Computed values

Sc4AsTe4 in C2/m by PET-OMat-S (machine-learned potential) → unit-cell volume 479.1 Å³, number of formula units Z 2